First-principles data

[DFT-r2SCAN] InGaN2 (P3m1): unit cell volume = 108.4 Å³, number of formula units Z = 2, volume per atom = 13.55 Å³
[r²SCAN+U] Ga2CrO5 (C2/m): conventional cell volume = 315.5 Å³, number of atoms in the cell = 32, volume per atom = 9.860 Å³
[DFT-HSE06] barium platinum oxide (Ba₂PtO₃) (Immm, No. 71): volume of the conventional unit cell (12 atoms) = 210.0 Å³, volume per atom = 17.50 Å³
[r²SCAN+rVV10] AsSbSe₄ (C2, No. 5): cell volume = 645.4 Å³, number of atoms in the cell = 24